{"formula": "Sc2Pd3Sn", "sg": "P-3m1", "xc": "r2SCAN", "3d-projected local density of states at the Fermi level per eV per scandium atom": 0.64, "4d-projected local density of states at the Fermi level per eV per palladium atom": 0.22, "5s-projected local density of states at the Fermi level per eV per tin atom": 0.033, "5p-projected local density of states at the Fermi level per eV per tin atom": 0.43}
{"formula": "Fe5Ir", "sg": "Cmmm", "xc": "r2SCAN", "3d-projected local density of states at the Fermi level per eV per iron atom": 0.44, "5d-projected local density of states at the Fermi level per eV per iridium atom": 0.32}